NiSi64 (R-3m); DFT (r2SCAN); unit-cell volume (hexagonal axes) 3888 Å³; number of atoms in the cell 195; volume per atom 19.94 Å³
As3Fe2AlO9 (Cmmm); DFT (PBEsol); unit-cell volume (30 atoms) 305.6 Å³
AlB2-type VB2 (P6/mmm); MACE-MPA-0 (machine-learned potential); unit-cell volume (Z = 1) 23.48 Å³; volume per atom 7.827 Å³
K6B2Sb3As (P1); DFT (PBEsol); unit-cell volume 412.1 Å³; number of formula units Z 1
InAl2 (I4/mmm); PET-OMAD-S (machine-learned potential); unit-cell volume (6 atoms) 116.2 Å³; volume per atom 19.37 Å³
CoCu2Sn (P-6m2); DFT-LDA (remark: not the ground state); unit-cell volume 59.22 Å³; number of atoms in the cell 4; volume per atom 14.81 Å³
LiCrTcO4 (P2_1); r2SCAN+U; unit-cell volume 285.0 Å³; number of atoms in the cell 28
Li2PbNb2O7 (I4/mmm); r2SCAN+rVV10; unit-cell volume (24 atoms) 280.1 Å³; volume per atom 11.67 Å³
CrI2 (P2_1); PET-OMat-S+D3(BJ) (machine-learned potential); unit-cell volume (Z = 2) 190.9 Å³; volume per atom 31.82 Å³
Ba2TiPbO6 (Amm2); MACE-MPA-0+D3(BJ) (machine-learned potential); unit-cell volume (20 atoms) 296.8 Å³
InBPSb (P3m1); RPBE; unit-cell volume 91.43 Å³; number of atoms in the cell 4
CuAgIrBr6 (R3); rVV10; unit-cell volume (hexagonal axes) 691.8 Å³; number of formula units Z 3
RuPdAl2 (P4/mmm); vdW-DF3-opt2; unit-cell volume (4 atoms) 54.59 Å³
GaVC2 (Cm); PET-OMAD-S (machine-learned potential); unit-cell volume (40 atoms) 474.1 Å³
HfSiO4 (P312); SevenNet-0+D3(BJ) (machine-learned potential); unit-cell volume 278.7 Å³; number of atoms in the cell 12; volume per atom 23.22 Å³
half-Heusler MnPtSn (F-43m); DFT (r2SCAN); unit-cell volume (12 atoms) 239.0 Å³; volume per atom 19.92 Å³
YSc2 (R-3m); DFT (PBEsol); unit-cell volume (hexagonal axes, Z = 3) 232.5 Å³
Bi2HgTe4 (P3m1); r2SCAN+rVV10; unit-cell volume 244.4 Å³; number of atoms in the cell 7; volume per atom 34.91 Å³
Ca2LaRuO6 (P-1); DFT (PBEsol); unit-cell volume 136.7 Å³; number of formula units Z 1
Zn2MnO3 (P-3m1); rigid-ion Morse (force field); unit-cell volume (Z = 1) 57.81 Å³
NbNi2 (Fmmm); SG4; unit-cell volume (Z = 4) 153.8 Å³; volume per atom 12.82 Å³
MnCl2 (P4/nbm); DFT (r2SCAN); unit-cell volume 258.9 Å³; number of atoms in the cell 12; volume per atom 21.58 Å³
Cs2Pd2UTe4 (C2/m); r2SCAN+rVV10; unit-cell volume (18 atoms) 587.2 Å³; volume per atom 32.62 Å³
TaCo2 (Fd-3m); DFT (PBEsol); unit-cell volume (24 atoms) 292.5 Å³; volume per atom 12.19 Å³